Calculated properties

With PBEsol, we obtain for Rb2Na2Li2SbP (Pm) an average distance from the Li site to its first coordination shell of 2.396 angstrom.